DFT results

Sc4PtNi2Al (R-3m), -0.5% biaxial strain in the (0001) plane | PET-OMAD-S (machine-learned potential) | energy relative to the unstrained structure 0.518 meV atom⁻¹ | direction-averaged in-plane stress σip (positive for tension) -0.993 GPa